First-principles data

- ordered Ba1.5Sr1.5MoN4 (#19): r2SCAN mh* along a 5.4 m0, hole effective mass along c 10 m0, b-axis hole effective mass 16 m0
- CuAmCl6 (C2/m): r²SCAN+rVV10 hole mass mh at 9 degrees from [101] 1.1 m0, hole mass mh at 11 degrees from [10−1] 4.1 m0
- MoBa2O5 (#107): r2SCAN ab-plane hole mass 9.3 m0, hole effective mass along c 36 m0
- TcIrLi4O6 (#5): r2SCAN hole mass mh at 12 degrees from [10−1] 2.1 m0, hole mass mh at 12 degrees from [101] 4.7 m0, b-axis hole effective mass 17 m0
- BaSi7N10 (Pc): r2SCAN effective hole mass along a direction 4° from the a axis 1.6 m0, b-axis hole effective mass 2.2 m0, hole effective mass at 4° from the normal to the ab plane 19 m0
- BiNa3O4 (#13): r2SCAN m*h (∥ [101]) 2.0 m0, b-axis hole effective mass 33 m0, hole mass mh at 2 degrees from [10−1] 47 m0
- Sr2CdReO6 (C2/m): r2SCAN b-axis hole effective mass 2.0 m0, hole effective mass mh* at 7° from [001] 15 m0
- NpLiSb2O8 (#65): r2SCAN mh* along a 2.7 m0, b-axis hole effective mass 4.4 m0, hole effective mass along c 16 m0
- Ce2LaI6 (#2): r²SCAN+rVV10 hole mass mh at 6 degrees from [011] 1.4 m0, hole effective mass at 6 degrees from the direction perpendicular to the bc plane 3.3 m0
- UPb3Na2Se6 (#12): r²SCAN+rVV10 m*h (∥ [10−1]) 1.2 m0, m*h (∥ [101]) 1.7 m0, b-axis hole effective mass 2.5 m0
- Ba2MgMo4O22Se4 (#1): r²SCAN+U effective hole mass along a direction 7° from the a axis 40 m0
- MgLiFrS2 (#119): r²SCAN+rVV10 ab-plane hole mass 2.9 m0, hole effective mass along c 3.0 m0
- GaSO4F (#15): r2SCAN hole mass mh at 10 degrees from [10−1] 1.4 m0, b-axis hole effective mass 3.6 m0, hole mass mh at 9 degrees from [101] 5.5 m0
- Al2Ca3N4 (#15): r2SCAN hole effective mass at 9° from the normal to the ab plane 0.46 m0, b-axis hole effective mass 2.4 m0, effective hole mass along a direction 9° from the a axis 7.4 m0
- C14H10F2N2 (P21/c): r²SCAN+rVV10 mh* along a 1.6 m0, b-axis hole effective mass 6.9 m0, hole effective mass along c 21 m0
- K4CdPd3O8 (C2/m): r2SCAN hole effective mass at 9 degrees from the direction perpendicular to the bc plane 1.0 m0, b-axis hole effective mass 2.9 m0, hole effective mass mh* at 9° from [001] 5.1 m0